Computed values

Compound  Space group  Theory  Result
FeTi  Pm-3m  DFT (PBEsol)  unit cell volume 24.71 Å³; number of formula units Z 1
Nb2Co3NiSi4  C222  SevenNet-0 (machine-learned potential)  unit cell volume (Z = 2) 260.5 Å³
epsilon-W2C  -  DFT (PBEsol)  volume of the conventional unit cell (Z = 3) 110.9 Å³
α-quartz SiO2  P3_121  MACE-MPA-0 (machine-learned potential)  volume of the conventional unit cell 120.4 Å³; number of atoms in the cell 9
Ru4Pt  P6_3/mmc  PET-OMAD-S (machine-learned potential)  conventional cell volume 136.4 Å³; number of formula units Z 2
TaV5C3  C2/m  DFT (r2SCAN)  volume of the unit cell 416.9 Å³; number of formula units Z 4; volume per atom 11.58 Å³
ordered Sn0.25Ge0.75  P-6m2  DFT (PBEsol)  conventional cell volume 205.7 Å³; number of atoms in the cell 8
rock-salt MgSe  Fm-3m  DFT (r2SCAN)  volume of the conventional unit cell 163.9 Å³; number of formula units Z 4
zinc blende ZnS  F-43m  Stillinger-Weber (force field)  volume of the unit cell 158.0 Å³; number of formula units Z 4; volume per atom 19.75 Å³
ordered Ga0.5In0.5P0.5As0.5  Pmm2  SCAN  cell volume V (4 atoms) 96.40 Å³
Cd2SSe  P-4m2  DFT (r2SCAN)  conventional cell volume 107.9 Å³; number of formula units Z 1
Sr4Pd4NiP5  Cmcm  DFT (PBE)  cell volume 1128 Å³; number of formula units Z 4